| compound | space group | case | functional | remark | result |
|---|---|---|---|---|---|
| Ca3CoRhO6 | P-1 | - | r2SCAN+U | - | stiffness matrix element C45 11.2 GPa; stiffness matrix element C46 10.5 GPa; stiffness matrix element C56 12.1 GPa |
| BaAsF | Cmcm | - | r2SCAN with spin–orbit coupling | The undoped crystal's own electrons and holes change the coefficient by 10 μV/K or more up to 10²⁰ per cm³ at 300 K, up to 10²¹ at 600 K and up to 10²¹ at 900 K, and the second set's often at heavier doping and lower temperature too. Those values, of which some even have their sign reversed, hang on the overlap, and on giving electrons and holes the same relaxation time. r2SCAN can close a real gap. HSE06 gives these bands no gap | undoped electrical conductivity over relaxation time at 300 K 220 ×10¹⁸ per Ω m s; undoped electrical conductivity over relaxation time at 600 K 230 ×10¹⁸ per Ω m s; undoped electrical conductivity over relaxation time at 900 K 230 ×10¹⁸ per Ω m s |
| Mg3Pd4Al7 | C2/m | - | r2SCAN | - | nearest-neighbour bond length d(Pd–Al) 2.48 angstrom; nearest-neighbour bond length d(Mg–Pd) 2.76 angstrom |
| Ba3Zr2O7 | I4/mmm | K_Ba defect, on the 4e position, fractional coordinates 0, 0, 0.19 | DD-RSH-CAM | - | (+1/0) thermodynamic transition level above the valence band edge 1.52 eV; (+1/0) thermodynamic transition level below the conduction band edge 4.41 eV; (0/−1) thermodynamic transition level above the valence band edge 1.68 eV; (0/−1) thermodynamic transition level below the conduction band edge 4.25 eV |
| YCo2Sb2 | I4/mmm | - | r2SCAN | - | saturation magnetization 0.21 T; P(E_F) -2 % |
| BaMg2LaFe | P4/mmm | +1% biaxial strain in the (001) plane | r2SCAN | - | lattice constant a 5.447 angstrom; c-axis length 4.863 angstrom; crystallographic density D_x 4.382 g cm⁻³; average nearest-neighbor distance 2.792 angstrom; d_min(Fe–first shell) 2.432 angstrom; maximum distance from Fe to its first-shell neighbors 2.723 angstrom |
| Y2IrAuC | P4/mmm | - | PET-OMat-S (machine-learned potential) | - | heat of formation -0.75 eV/atom |
| P-4m2 InGaSb2(001) [zincblende (100)] on Fd-3m Si(100), fit 2 | - | - | r2SCAN+rVV10 | - | shortest film–substrate distance 2.38 angstrom; interface dipole barrier -0.558 eV |
| Y3PS2 | P-3m1 | - | PET-OMat-S (machine-learned potential) | - | frequency of the lowest Γ-point optical mode (negative values denote imaginary frequencies) 107.0 cm-1 |
| NbWCo10 | P312 | at 4.5 GPa | optPBE-vdW | - | net spin moment 0.77 μ_B/atom |
| LaY(AsO4)2 | I-4 | at 600 K | r2SCAN | - | κ_lat 3.2 W m-1 K-1; lattice thermal conductivity without isotope scattering 3.2 W m-1 K-1; lattice thermal conductivity κ_L for 100 nm grains 2.7 W m-1 K-1; thermal diffusivity due to phonons 1.1 mm²/s; constant-volume heat capacity 3.02 MJ/(m³ K); anharmonic phonon linewidth as a percentage of phonon frequency (weighted by heat capacity) 2.8 |
| La2NSeF | C2/m | - | r2SCAN | - | m*_h,b 0.91 m₀; hole effective mass m_h* at 17° from the (001) normal 7.4 m₀ |
| CrPaAsO6 | P-31c | - | r2SCAN+U | - | average partial charge on chromium by Bader partitioning 1.84 e; average partial charge on protactinium by Bader partitioning 2.93 e; average partial charge on arsenic by Bader partitioning 2.20 e; average partial charge on oxygen by Bader partitioning -1.16 e |
| Nd(SeO3)Cl | Pnma | - | r2SCAN | - | hole effective mass along c 4.8 m₀; m_h* (∥ a) 7.2 m₀; m*_h,b 14 m₀ |
| TiNbSi2As2 | P4mm | V_As^{0} defect (next to 4 As, 4 Nb and 1 Ti), calculated in a cell of 24 atoms | r2SCAN | - | average DOS within approximately ±0.4 eV of the Fermi level 0.386 states/eV per atom |
| C4H4ClN3 | P21/c | - | r2SCAN+rVV10 | - | hole effective mass at 14 degrees from the crystallographic a direction 5.9 m₀; hole effective mass m_h* at 14° from the (001) normal 23 m₀; m*_h,b 27 m₀ |
| wurtzite-derived zinc silicon nitride | - | temperature: 300, grain: 20, mass of: Zn, mass: 28.1 | Boltzmann equation in r2SCAN, with Zn's mass set to 28.1 | - | directionally averaged κ_L at 300 K from the r2SCAN phonon BTE with one element's mass altered 73.34 W m-1 K-1; largest eigenvalue of κ_lat (r2SCAN, phonon BTE, T = 300 K, one element's mass altered) 79.38 W m-1 K-1; smallest principal component of the lattice thermal conductivity tensor at 300 K from the Boltzmann transport equation with r²SCAN and a modified mass for one element 68.17 W m-1 K-1; κ_L,max/κ_L,min at 300 K (r²SCAN, BTE, mass of one element modified) 1.16; κ_lat (avg., isotopically pure, 300 K, r2SCAN-BTE, mass of one element modified) 75.23 W m-1 K-1; mean relative phonon linewidth at 300 K (BTE, r2SCAN, one element's mass changed) 0.59 % |
| TiSnO4 | I-4m2 | +4.5% biaxial strain parallel to (001) | mBEEF | - | strain energy 39.19 meV per atom; half-trace of the in-plane stress tensor (compression negative) 11.00 GPa |
| CsAgZrS3 | P21/m | - | r2SCAN+rVV10 | - | calculated bandgap energy 1.09 eV |
| IrCo2AgAl4 | R-3m | - | HSE06 | - | average DOS within approximately ±0.2 eV of the Fermi level 0.497 states/eV per atom |
| SrGe2VO7 | C2 | - | r2SCAN+U | - | mean atomic volume 12.6 Å^3/atom |
| Ca4C3 | R-3 | - | r2SCAN | - | crystallographic density D_x 1.82 g cm⁻³; E_compound − E_competing phases 138 meV per atom; atomization energy per atom 4.52 eV/atom; DOS(E_F) 0.61 per eV per atom |
| CaLaPd2Zn2 | P-3m1 | - | r2SCAN | - | zinc 3d occupation number per atom 10; normalized first moment of the occupied Zn 3d projected density of states about E_F -7.42 eV |
| Y3Al3Sn2 | Cmcm | - | r2SCAN | - | closest Al–Al contact distance 2.65 angstrom; nearest-neighbour bond length d(Al–Sn) 2.80 angstrom; nearest-neighbour bond length d(Y–Al) 3.03 angstrom |
| MnTi2Se6 | C2/m | - | r2SCAN+rVV10 | - | stiffness matrix element C11 35.5 GPa; stiffness matrix element C12 20.4 GPa; stiffness matrix element C13 24.4 GPa; stiffness matrix element C22 112 GPa; stiffness matrix element C23 21.3 GPa; stiffness matrix element C33 87.7 GPa |
| Hf2MnCo5B2 | P4/mbm | - | r2SCAN | - | EFG tensor eigenvalue V_zz for Hf -9.72 ×10²¹ V/m²; hafnium electric field gradient (EFG) asymmetry parameter 0.39; magnitude of the Hf quadrupole coupling constant 792 MHz; highest Hf NQR frequency 167 MHz; EFG tensor eigenvalue V_zz for Mn -1.43 ×10²¹ V/m²; manganese electric field gradient (EFG) asymmetry parameter 0.00 |
| MgMo2O4 | Fd-3m | - | r2SCAN+U+rVV10 | - | heat of formation -2.26 eV/atom |
| Ga4Al2N3AsP2 | R3 | - | HSE06 | doubtful: it includes the strain energy of another functional's geometry | heat of formation -0.41 eV/atom |
| Sm(CN2)Cl | P21/m | - | r2SCAN shifted to the HSE06 gap | - | refractive index (589 nm, 19° from c) 1.97; index of refraction along b at a wavelength of 589 nm 1.98; principal refractive index at 589 nm (10° from a) 2.46 |
| SrPtAuIn | R3m | - | r2SCAN | - | plasma frequency 5.70 eV; rms Fermi velocity ⟨v_F²⟩^(1/2) 8.41 ×10⁵ m/s; product of resistivity and mean free path 14.0 ×10⁻¹⁶ Ω m²; minimum plasma energy ħω_p 3.30 eV; largest principal value of ω_p 6.58 eV; ρλ product along the best axis 11.0 ×10⁻¹⁶ Ω m² |
| Ce3AgSiS7 | P63 | - | HSE06 | - | calculated bandgap energy 2.73 eV |
| Sr2Ca2Au | C2/m | - | HSE12s | - | average DOS within approximately ±0.4 eV of the Fermi level 0.856 states/eV per atom |